First-principles data

non-crystalline Si₀.₇Ca₀.₂₄Al₀.₀₆O₀.₄₁N₀.₈₈
functional: r2SCAN+rVV10
remark: a learned potential made the glass
lattice vibrational entropy at 300 K: 1.59 k_B per atom
E_ZPE: 98.9 meV/atom

orthorhombic Al₂Y₅O₂ in Imma, No. 74
functional: r2SCAN, harmonic
edge wavenumber ratio ν_high/ν_low for the first gap in the r2SCAN lattice vibration spectrum (1 in the absence of a gap): 1.27
zero-point vibrational energy (ZPVE) from the r2SCAN meta-GGA: 37.6 meV/atom
DFT (r2SCAN) vibrational entropy at T = 298 K: 279.9 J/(mol K)

Ho5Ir3 in P4/ncc
functional: r2SCAN
remark: 4f levels left out
energy above the convex hull: 0.0 meV/atom
N(EF): 0.58 per eV per atom
γ_bare: 10.88 mJ/(mol K²)
calculated density: 12.73 g/cm3
formation energy per atom including spin-orbit coupling: -0.942 eV/atom

Ta2V3Fe in R-3m
functional: PBEsol+DMFT
electronic specific-heat coefficient γ: 16.032 mJ/(mol K²)

CrB-type VB in Cmcm
functional: r2SCAN
constant-volume heat capacity at 50 K: 0.8 J/(mol K)
constant-volume heat capacity at 100 K: 6.8 J/(mol K)
constant-volume heat capacity at 200 K: 22.4 J/(mol K)
constant-volume heat capacity at 298 K: 32.6 J/(mol K)
constant-volume heat capacity at 600 K: 44.2 J/(mol K)
constant-volume heat capacity at 1000 K: 47.8 J/(mol K)
lab value: heat capacity 36.02 J/(mol K) (298 K)

Sc3GeTe2 in Fddd
functional: r2SCAN
energy above the convex hull: 0.0 meV/atom
E_coh per atom: 4.68 eV/atom
N(EF): 0.43 per eV per atom
γ_bare: 6.06 mJ/(mol K²)
calculated density: 5.32 g/cm3
formation energy per atom including spin-orbit coupling: -1.257 eV/atom

rhombohedral BiScO₃ (bismuth scandium oxide) in R3̄, No. 148
functional: r2SCAN
constant-volume heat capacity at 50 K: 20.0 J/(mol K)
constant-volume heat capacity at 100 K: 47.5 J/(mol K)
constant-volume heat capacity at 200 K: 86.5 J/(mol K)
constant-volume heat capacity at 298 K: 103.5 J/(mol K)
constant-volume heat capacity at 600 K: 118.5 J/(mol K)
constant-volume heat capacity at 1000 K: 122.5 J/(mol K)

Ta11W in Cmmm
functional: r2SCAN
energy above the convex hull: 14 meV/atom
E_coh per atom: 7.97 eV/atom
N(EF): 1.15 per eV per atom
γ_bare: 32.6 mJ/(mol K²)
calculated density: 16.86 g/cm3
formation energy per atom including spin-orbit coupling: -0.014 eV/atom

cubic FeMnNbHf in F4̄3m, No. 216
functional: r2SCAN
energy above the convex hull: 162 meV/atom
E_coh per atom: 5.18 eV/atom
N(EF): 0.34 per eV per atom
γ_bare: 3.24 mJ/(mol K²)
calculated density: 10.75 g/cm3
formation energy per atom including spin-orbit coupling: -0.014 eV/atom

tetragonal In₂TeSe₂ in I4₁md, No. 109
functional: r2SCAN+rVV10
constant-volume heat capacity at 50 K: 57.0 J/(mol K)
constant-volume heat capacity at 100 K: 93.0 J/(mol K)
constant-volume heat capacity at 200 K: 114.5 J/(mol K)
constant-volume heat capacity at 298 K: 120.0 J/(mol K)
constant-volume heat capacity at 600 K: 123.5 J/(mol K)
constant-volume heat capacity at 1000 K: 124.5 J/(mol K)

monoclinic AuAg₆Pt₂ in C2/m, No. 12
functional: r2SCAN
energy above the convex hull: 37 meV/atom
E_coh per atom: 3.58 eV/atom
N(EF): 0.27 per eV per atom
γ_bare: 5.67 mJ/(mol K²)
calculated density: 13.61 g/cm3
formation energy per atom including spin-orbit coupling: -0.013 eV/atom

monoclinic Cr₄Nb₂Si₃C₃ in C2/c, No. 15
functional: r2SCAN
energy above the convex hull: 82 meV/atom
E_coh per atom: 5.59 eV/atom
N(EF): 0.54 per eV per atom
γ_bare: 15.2 mJ/(mol K²)
calculated density: 6.31 g/cm3

tetragonal GaPt₃La₂Si₄ in P4̄m2, No. 115
functional: r2SCAN
energy above the convex hull: 0.0 meV/atom
E_coh per atom: 5.71 eV/atom
N(EF): 0.32 per eV per atom
γ_bare: 7.6 mJ/(mol K²)
calculated density: 9.43 g/cm3
formation energy per atom including spin-orbit coupling: -1.068 eV/atom

monoclinic AlGa₂Zr₂ in C2/m, No. 12
functional: r2SCAN
energy above the convex hull: 19 meV/atom
E_coh per atom: 4.79 eV/atom
N(EF): 0.41 per eV per atom
γ_bare: 4.85 mJ/(mol K²)
calculated density: 6.33 g/cm3

orthorhombic Zn₉Pd₂La₃ in Immm, No. 71
functional: r2SCAN
energy above the convex hull: 30 meV/atom
E_coh per atom: 2.85 eV/atom
N(EF): 0.46 per eV per atom
γ_bare: 15.0 mJ/(mol K²)
calculated density: 7.57 g/cm3

hexagonal MnSr₆N₅ in P6₃/mcm, No. 193
functional: r2SCAN
constant-volume heat capacity at 50 K: 72 J/(mol K)
constant-volume heat capacity at 100 K: 157 J/(mol K)
constant-volume heat capacity at 200 K: 232 J/(mol K)
constant-volume heat capacity at 298 K: 262 J/(mol K)
constant-volume heat capacity at 600 K: 288 J/(mol K)
constant-volume heat capacity at 1000 K: 295 J/(mol K)

Pd3Cd in Pm-3m
functional: PBEsol+DMFT
electronic specific-heat coefficient γ: 6.552 mJ/(mol K²)

orthorhombic RuTi₂Sc in Immm, No. 71
functional: r2SCAN
energy above the convex hull: 37 meV/atom
E_coh per atom: 5.32 eV/atom
N(EF): 0.67 per eV per atom
γ_bare: 6.32 mJ/(mol K²)
calculated density: 5.83 g/cm3

tetragonal GaZnMg₅ in P4/mmm, No. 123
functional: r2SCAN
energy above the convex hull: 101 meV/atom
E_coh per atom: 1.84 eV/atom
N(EF): 0.35 per eV per atom
γ_bare: 5.81 mJ/(mol K²)
calculated density: 2.90 g/cm3

rhombohedral Ir₃EuGe₇ in R3̄c, No. 167
functional: r2SCAN
energy above the convex hull: 0.0 meV/atom
E_coh per atom: 5.06 eV/atom
N(EF): 0.33 per eV per atom
γ_bare: 8.5 mJ/(mol K²)
calculated density: 10.93 g/cm3
formation energy per atom including spin-orbit coupling: -0.438 eV/atom

orthorhombic Pd₂AuNi₅ in Cmmm, No. 65
functional: PBEsol+DMFT
electronic specific-heat coefficient γ: 227.04 mJ/(mol K²)

non-crystalline Si₀.₇₃Al₀.₂₇O₀.₃₇N
functional: r2SCAN+rVV10
remark: a learned potential made the glass
lattice vibrational entropy at 300 K: 1.32 k_B per atom
E_ZPE: 106 meV/atom

Pd9In2Sn in P4/mmm
functional: r2SCAN
energy above the convex hull: 22 meV/atom
E_coh per atom: 4.23 eV/atom
N(EF): 0.67 per eV per atom
γ_bare: 18.8 mJ/(mol K²)
calculated density: 11.3 g/cm3
formation energy per atom including spin-orbit coupling: -0.477 eV/atom

tetragonal Zn₂AuPt₃ in P4/mmm, No. 123
functional: r2SCAN
energy above the convex hull: 21 meV/atom
E_coh per atom: 4.32 eV/atom
N(EF): 0.30 per eV per atom
γ_bare: 4.26 mJ/(mol K²)
calculated density: 16.97 g/cm3
formation energy per atom including spin-orbit coupling: -0.390 eV/atom